Simulation summary

- ZnZrN2 in R-3m, (10-17) surface: r²SCAN γ_surf 1.2 J m⁻²
- LaTlF4 (103) surface in P4/mmm: r²SCAN γ_surf 0.3 J m⁻²